DFT results

Nb₂AlC MAX phase | r²SCAN | cell volume V 116.4 Å³ | number of formula units Z 2
CaMgO₂ (R3̄m) | r2SCAN+rVV10 | unit-cell volume (hexagonal axes, 12 atoms) 136.8 Å³ | volume per atom 11.40 Å³
Mn₂Al₃Si (C2) | GGA-PBE | volume of the conventional unit cell 153.6 Å³ | number of formula units Z 2
Ca₂P₂O₇ (P2₁/c) | r²SCAN | unit cell volume 572.9 Å³ | number of formula units Z 4 | volume per atom 13.02 Å³
TiIr₄Al (F4̄3m) | GGA-PBEsol | unit cell volume 374.9 Å³ | number of formula units Z 4
BaCaMg₄As₄ (Cmmm) | HSE | cell volume V (20 atoms) 489.6 Å³
SrPtO₃ (Cmcm) | HSE | unit-cell volume 246.4 Å³ | number of formula units Z 4
In2Te3 (Cc) | r2SCAN+rVV10 | unit cell volume 718.8 Å³ | number of formula units Z 4
AuRhS₂ (R3̄m) | r²SCAN | unit-cell volume (hexagonal axes, 12 atoms) 227.8 Å³
Ni2In2O5 (P2/c) | r2SCAN+U | cell volume (Z = 4) 404.6 Å³ | volume per atom 11.24 Å³
Ti2CS (P63/mmc) | PET-OMat-S (machine-learned potential) | volume of the unit cell (8 atoms) 100.0 Å³
SrAl₂HfO₆ (P4/mmm) | MACE-MPA-0+D3(BJ) (machine-learned potential) | unit cell volume 100.7 Å³ | number of atoms in the cell 10
Cs₂RhF₅ (P4/mmm) | r²SCAN | conventional cell volume 174.4 Å³ | number of formula units Z 1
Li₃AgCd₂Ge₂Se₆Te₂ (P1) | GGA-PBEsol | volume of the conventional unit cell (16 atoms) 411.6 Å³
Ni5Be3Si4 (R-3m) | r²SCAN | unit cell volume (hexagonal axes) 387.4 Å³ | number of formula units Z 3
Mg₂Zn₃O₅ (R3m) | MACE-MPA-0 (machine-learned potential) | cell volume (hexagonal axes) 370.3 Å³ | number of atoms in the cell 30 | volume per atom 12.34 Å³